{"compound": "BiPO4", "space_group": "Pmn21", "method": "r2SCAN meta-GGA", "E_above_hull [meV per atom]": 29, "atomisation energy per atom [eV atom⁻¹]": 4.90, "crystal density [g/cc]": 6.24, "DFT+SOC formation energy [eV atom⁻¹]": -1.967, "experiment": "BiPO4 (P21/m): density 6.323 g/cm³; BiPO4 (monoclinic, P21/c): formation enthalpy -1173 kJ/mol"}
{"compound": "La4As2O4S5", "space_group": "P1", "method": "r2SCAN meta-GGA", "E_above_hull [meV per atom]": 47, "atomisation energy per atom [eV atom⁻¹]": 5.52, "crystal density [g/cc]": 4.89}
{"compound": "C14H15NO", "space_group": "Pc", "method": "r2SCAN+rVV10", "E_above_hull [meV per atom]": 130, "atomisation energy per atom [eV atom⁻¹]": 4.98, "crystal density [g/cc]": 1.33}
{"compound": "NaPu(PO4)2", "space_group": "C2/m", "method": "r2SCAN+U", "E_above_hull [meV per atom]": 94, "crystal density [g/cc]": 4.40}
{"compound": "BiAlRuO6", "space_group": "P42nm", "method": "r2SCAN meta-GGA", "E_above_hull [meV per atom]": 53, "atomisation energy per atom [eV atom⁻¹]": 4.91, "crystal density [g/cc]": 7.19, "DFT+SOC formation energy [eV atom⁻¹]": -1.610}
{"compound": "LiHCO3", "space_group": "P-1", "method": "r2SCAN+rVV10", "E_above_hull [meV per atom]": 0.0, "atomisation energy per atom [eV atom⁻¹]": 5.02, "crystal density [g/cc]": 1.98}
{"compound": "Li3BiS3", "space_group": "R-3", "method": "r2SCAN meta-GGA", "E_above_hull [meV per atom]": 31, "atomisation energy per atom [eV atom⁻¹]": 3.37, "crystal density [g/cc]": 3.78, "DFT+SOC formation energy [eV atom⁻¹]": -1.049}
{"compound": "Nd2(HPO3)3·H2O", "space_group": "P2_1/c", "method": "r2SCAN meta-GGA", "remark": "4f levels left out", "E_above_hull [meV per atom]": 27, "crystal density [g/cc]": 3.82}
{"compound": "C5H6ClN3", "space_group": "P2_1/c", "method": "r2SCAN+rVV10", "E_above_hull [meV per atom]": 259, "atomisation energy per atom [eV atom⁻¹]": 4.65, "crystal density [g/cc]": 1.57}
{"compound": "MgIn2S4", "space_group": "R-3m", "method": "r2SCAN+rVV10", "E_above_hull [meV per atom]": 38, "atomisation energy per atom [eV atom⁻¹]": 3.79, "crystal density [g/cc]": 3.83, "experiment": "MgIn2S4 (spinel, Fd-3m): density 4.132 g/cm³ (X-ray density)"}
{"compound": "C12H11ClFeO", "space_group": "P2_1", "method": "r2SCAN+rVV10", "E_above_hull [meV per atom]": 239, "atomisation energy per atom [eV atom⁻¹]": 4.97, "crystal density [g/cc]": 1.72}
{"compound": "FrSnS3", "space_group": "P-1", "method": "r2SCAN+rVV10", "E_above_hull [meV per atom]": 0.0, "crystal density [g/cc]": 4.67, "DFT+SOC formation energy [eV atom⁻¹]": -0.846}